Calculations on Pt3Au7 (space group C2/m) with DFT-r2SCAN yield a bare plasma frequency ωpl of 5.78 eV, a r.m.s. Fermi speed of 7.10 ×10⁵ m/s, a ρ·λ of 11.8 ×10⁻¹⁶ Ω m², a minimum plasma frequency of 5.51 eV, a largest principal value of ωp of 6.18 eV and a product of resistivity and electron mean free path along the most favourable axis of 10.1 ×10⁻¹⁶ Ω m². With DFT-HSE06, we obtain for SrCaZn (space group P4/nmm) a lowest optical phonon frequency at Γ (imaginary shown as negative) of 63.16 cm-1. Calculations on Ti3Ir2Sn3 (space group P-62m) with DFT-r2SCAN yield an average interband ε₂ between 800 and 2500 nm of 37. Calculations on a film of Pnna BiNbO4(100) on R-3m Ca2AsI(10-14) with r²SCAN+rVV10 with HSE06 band edges yield a valence band offset (BiNbO4 relative to Ca2AsI) of -2.78 eV and a conduction band offset (BiNbO4 relative to Ca2AsI) of -0.738 eV. Calculations on Mg2Zn2Al3 (space group C2/m) with DFT-r2SCAN yield an elastic tensor component C11 of 119 GPa, an elastic tensor component C12 of 38.3 GPa, an elastic tensor component C13 of 47.0 GPa, an elastic tensor component C22 of 122 GPa, an elastic tensor component C23 of 53.0 GPa and an elastic tensor component C33 of 97.6 GPa. Calculations on Pd7SnSe2 (space group I4/mmm) with DFT-r2SCAN yield a Fermi-level density of states g(EF) in the presence of SOC of 0.61 per eV per atom. With r²SCAN+rVV10, we obtain for a film of F-43m AlP(110) on F-43m AlAs(110) a valence band offset (AlP relative to AlAs) of -0.67 eV. With r²SCAN+rVV10, we obtain for Cs2GeOS2 (space group C2/m) an unsigned quadrupole coupling constant (QCC) of O of 5.80 MHz and a highest NQR transition frequency for O of 1.57 MHz. Calculations on LiBaCuF6 (space group P312) with DFT-HSE06 yield a calculated energy band gap of 4.15 eV. Calculations on the (010) surface of Pr2NBr2F (space group Ibam) with r²SCAN+rVV10 yield a specific surface energy of 0.28 J/m2. With DFT-r2SCAN, we obtain for Ti2TaSn (space group P4_2/mmc) a heat of formation of -0.21 eV atom⁻¹. With DFT-r2SCAN, we obtain for Sr2Au2Al (space group Fdd2) an unscreened Drude plasma energy of 3.33 eV, a minimum unscreened plasma energy over polarizations of 2.19 eV, a position of the lowest plasmon resonance of 8.60 eV, a plasmonic quality factor −ε1/ε2 at 633 nm of 0.75, a percentage of solar radiation absorbed by an opaque slab of 33 % and a VLT (10 nm film) of 35 %. With r²SCANh, we obtain for beta-selenium(IV) chloride a calculated energy band gap of 3.88 eV. With r²SCAN+rVV10, we obtain for C14H18N4O12Zn (space group P-1) an elastic tensor component C44 of 9.2 GPa, an elastic tensor component C55 of 13.5 GPa, an elastic tensor component C66 of 20.8 GPa, an elastic tensor component C14 of 2.2 GPa, an elastic tensor component C15 of 6.2 GPa and an elastic tensor component C16 of -6.1 GPa. With DFT-r2SCAN, we obtain for V4GeC2 (space group R-3m) a site-resolved magnetic moment (C) of -0.04 μB. With DFT-r2SCAN, we obtain for TaSi (space group Cmmm) a density of states within about 0.2 eV of the Fermi energy of 0.387 states/eV per atom and a mean Fermi speed of 8.814 10⁵ m/s.